First-principles data

- wadsleyite (magnesium orthosilicate), N substituting for O (N(O)), 8h site at (0, 0.01, 0.26): r2SCAN with HSE06 band edges zero-phonon line (ZPL) for electron capture at q = 0 3.62 eV, mean energy of the phonons coupled to electron capture by a center of charge 0 83 meV, lower limit of the Huang-Rhys parameter for electron capture at q = 0 15.0, luminescence band maximum for radiative capture of an electron by the defect with charge 0 2.38 eV
- Mn2OF2 in P1: r2SCAN+U convex hull distance ΔE_hull 50 meV atom⁻¹, ρ 4.25 g cm⁻³
- amorphous Sn0.44Al0.3Si0.14In0.12O1.79: r2SCAN+rVV10 (remark: a learned potential made the glass; this method failed its lab check; its conductivities tend to be low) Allen-Feldman thermal conductivity at 300 K 0.803 W/m·K, coefficient of thermal diffusivity at 300 K 0.336 mm²/s
- C12H7CuN6O2 in P21: r2SCAN+rVV10 elastic modulus c44 6.6 GPa, elastic modulus c55 10.8 GPa, elastic modulus c66 11.2 GPa, elastic modulus c15 1.4 GPa, elastic modulus c25 -3.4 GPa, elastic modulus c35 10.6 GPa
- Pnma SrZnO2(100) on Pmc21 InGaN2(010) [wurtzite (10-10)]: r2SCAN+rVV10 W_sep 1.92 J m-2, minimum atom–atom distance between film and substrate 1.84 Å, interface dipole potential step ΔV -0.87 eV
- chalcopyrite zinc germanium phosphide: HSE06 hole density-of-states effective mass (HSE06) 0.49 m_0, conduction-band DOS effective mass from HSE06 1.00 m_0, hole Fermi surface complexity factor (HSE06) 1.2, HSE06 hole effective mass along the lightest direction 0.39 m_0, largest principal hole effective mass (HSE06) 0.45 m_0, min[E_VB1(k) − E_VB2(k)] for the top two valence bands near the VBM (HSE06) 0.02 eV
- Sr2WO5 in C2/c: r²SCAN electron occupation of the 5d subshell per tungsten atom 3.0, centre of gravity of the occupied W 5d states with respect to the top of the valence band -4.11 eV, electron occupation of the 2p subshell per oxygen atom 5.0, centre of gravity of the occupied O 2p states with respect to the top of the valence band -2.07 eV
- Bi3Fe4LaO12 in Pm, #6: r2SCAN+U net magnetization 0.00 Bohr magnetons per atom